Calculated properties

[r2SCAN+rVV10] ErOHSe (Pnma): unit-cell volume (16 atoms) = 248.6 Å³
[DFT-PBEsol] PbCuAsS4 (C2): volume of the unit cell = 943.6 Å³, number of formula units Z = 6
[DFT-r2SCAN] ZnCu₂SiTeS₃ (Cm): cell volume V = 317.3 Å³, number of atoms in the cell = 16
[HISS] chalcopyrite-type SnZnSb₂: unit cell volume = 497.8 Å³, number of atoms in the cell = 16, volume per atom = 31.11 Å³
[DFT-PBEsol] Zr₃HfO₈ (P1): unit cell volume = 134.0 Å³, number of atoms in the cell = 12
[PET-OMAD-S (machine-learned potential)] CuNaC₂ (P4/mmm): volume of the unit cell = 67.82 Å³, number of atoms in the cell = 4, volume per atom = 16.95 Å³
[DFT-PBE] MnTiO3 (R3c): unit cell volume (hexagonal axes, 30 atoms) = 325.2 Å³, volume per atom = 10.84 Å³
[r2SCAN+rVV10] KCsSe₂ (Pmmn): unit cell volume = 328.0 Å³, number of formula units Z = 2, volume per atom = 41.00 Å³
[DFT-PBEsol] ZnSb₂O₆ (C2/m): cell volume = 220.5 Å³, number of formula units Z = 2
[SevenNet-l3i5 (machine-learned potential)] KNp2Se6 (Immm): cell volume V (18 atoms) = 500.3 Å³
[DFT-r2SCAN] Nb₄CN₃ (Pm-3m): unit cell volume = 86.80 Å³, number of formula units Z = 1
[r2SCAN+D3] orthorhombic FeHoO₃: unit cell volume (20 atoms) = 219.6 Å³
[DFT-r2SCAN] ScSr₂S₃ (P-3m1): unit-cell volume = 141.4 Å³, number of atoms in the cell = 6
[DFT (LDA)] SnTi₃Si₄S₁₆ (I-4m2): unit cell volume (48 atoms) = 998.3 Å³
[DFT-r2SCAN] AgPdYLa (F-43m): volume of the conventional unit cell (16 atoms) = 391.4 Å³, volume per atom = 24.46 Å³
[r2SCAN+U] V₂KO₄ (Pnma): cell volume = 306.9 Å³, number of formula units Z = 4
[rev-vdW-DF2] InSb₂S₄Cl (C2/m): unit cell volume (Z = 4) = 779.5 Å³, volume per atom = 24.36 Å³
[DFT-PBE] Nb2AsP (Cm): cell volume (16 atoms) = 269.3 Å³
[PET-MAD-S 1.6 (machine-learned potential)] B₄PAs₂Sb (R3m): unit cell volume (hexagonal axes) = 342.0 Å³, number of formula units Z = 3, volume per atom = 14.25 Å³
[r2SCAN+rVV10] Ba₅Sb₃ (P6₃/mcm): volume of the conventional unit cell = 679.8 Å³, number of formula units Z = 2
[DFT-r2SCAN] B2 OsZr: unit cell volume = 35.05 Å³, number of formula units Z = 1, volume per atom = 17.52 Å³
[DFT-r2SCAN] In₂RbIBr₂ (I4/mmm): unit cell volume (Z = 2) = 495.5 Å³
[DFT (LDA)] UAsSe (I4/mmm): cell volume V (12 atoms) = 243.9 Å³
[DFT-r2SCAN] In3GaTe4 (R-3m): unit cell volume (hexagonal axes, 24 atoms) = 698.5 Å³
[PET-OMat-S (machine-learned potential)] Al₃Au₄Hf (P4/mmm): unit cell volume = 138.4 Å³, number of formula units Z = 1
[optB88-vdW] LuYLi₂S₄ (I-4m2): conventional cell volume = 320.3 Å³, number of atoms in the cell = 16
[MACE-MPA-0 (machine-learned potential)] R8 Ge: volume of the unit cell (hexagonal axes) = 518.4 Å³, number of atoms in the cell = 24
[DFT-PBE] NbTaC2 (P4/mmm): volume of the unit cell = 44.97 Å³, number of formula units Z = 1
[DFT-PBEsol] CuTi₆Te₂ (P-62m): unit-cell volume (Z = 1) = 154.1 Å³, volume per atom = 17.13 Å³
[DFT-PBEsol] CdIr₂Y₂ (Immm): volume of the conventional unit cell = 207.6 Å³, number of atoms in the cell = 10
[r2SCAN+rVV10] InSiSe₃ (P-31m): volume of the unit cell = 249.8 Å³, number of atoms in the cell = 10, volume per atom = 24.98 Å³
[DFT-HSE06] Ni3AuSn2Sb (P1): volume of the conventional unit cell = 120.3 Å³, number of formula units Z = 1, volume per atom = 17.18 Å³